Calculated properties

compound, space group, theory, remark, result
ZnInGaTe2Se2, "P1, no. 1", r2SCAN and r2SCAN+rVV10, signs depend on the cell's orientation, r52^ion -0.67 pm/V; r41^ion -0.73 pm/V; r63^ion -0.19 pm/V; r43^ion -0.51 pm/V; r22^ion -0.39 pm/V; r32^ion -0.15 pm/V
Zr2NiRuSb2, "I-42d, no. 122", r2SCAN meta-GGA, signs depend on the cell's orientation, r63^ion 1.19 pm/V; r41^ion 1.00 pm/V
wurtzite BP, -, r2SCAN meta-GGA, signs depend on the cell's orientation, r13^ion 0.05 pm/V; r51^ion 0.07 pm/V; r33^ion -0.22 pm/V
ordered CdTe0.8S0.2, "R3m, no. 160", r2SCAN and r2SCAN+rVV10, signs depend on the cell's orientation, r33^ion -0.21 pm/V; r22^ion -0.68 pm/V; r13^ion -0.58 pm/V; r51^ion -0.50 pm/V
Mg3In2Se6, "R3, no. 146", r2SCAN and r2SCAN+rVV10, signs depend on the cell's orientation, r33^ion -0.17 pm/V; r11^ion -0.15 pm/V; r13^ion 0.92 pm/V; r51^ion 0.08 pm/V; r22^ion -0.12 pm/V; r41^ion 0.10 pm/V
Mg2ScSbO6, "R3, no. 146", r2SCAN meta-GGA, signs depend on the cell's orientation, r33^ion 2.53 pm/V; r13^ion -1.41 pm/V; r22^ion -0.74 pm/V; r11^ion 0.47 pm/V; r51^ion -0.12 pm/V; r41^ion 0.40 pm/V
Ag2CdSiTe2Se2, "C2, no. 5", r2SCAN and r2SCAN+rVV10, signs depend on the cell's orientation, r43^ion 0.76 pm/V; r32^ion 0.69 pm/V; r22^ion 0.39 pm/V; r41^ion 0.52 pm/V; r52^ion 0.53 pm/V; r63^ion 0.04 pm/V
Ba2MgSb2, "Cmc21, no. 36", r2SCAN and r2SCAN+rVV10, signs depend on the cell's orientation, r33^ion -1.86 pm/V; r23^ion 1.39 pm/V; r42^ion 0.98 pm/V; r13^ion 0.54 pm/V; r51^ion 0.08 pm/V
BiGa2Al(BO3)4, "C2, no. 5", r2SCAN meta-GGA, signs depend on the cell's orientation, r22^ion -0.43 pm/V; r61^ion 0.28 pm/V; r12^ion 0.22 pm/V; r43^ion 0.26 pm/V; r41^ion -0.21 pm/V; r52^ion -0.14 pm/V
half-Heusler TiPtSn, "F-43m, no. 216", r2SCAN meta-GGA, signs depend on the cell's orientation, r41^ion -0.80 pm/V
AgZn2BO4, "I-42m, no. 121", r2SCAN meta-GGA, signs depend on the cell's orientation, r63^ion -0.84 pm/V; r41^ion -0.60 pm/V
RbBe2(BO3)F2, "R32, no. 155", r2SCAN meta-GGA, signs depend on the cell's orientation, r11^ion -0.05 pm/V; r41^ion 0.09 pm/V